Calculated properties

## NaRe2O2Cl6 in Immm
r2SCAN+rVV10 results
Im ε_inter at ħω = 0.5 eV: 0.10
Im ε_inter at ħω = 0.75 eV: 1.6
Im ε_inter at ħω = 1 eV: 1.9
Im ε_inter at ħω = 1.25 eV: 0.11
Im ε_inter at ħω = 1.5 eV: 0.07
Im ε_inter at ħω = 2 eV: 0.20

## CuNiCo4Se8 in F-43m
r2SCAN results
Im ε_inter at ħω = 0.5 eV: 52
Im ε_inter at ħω = 0.75 eV: 18
Im ε_inter at ħω = 1 eV: 11
Im ε_inter at ħω = 1.25 eV: 14
Im ε_inter at ħω = 1.5 eV: 20
Im ε_inter at ħω = 2 eV: 18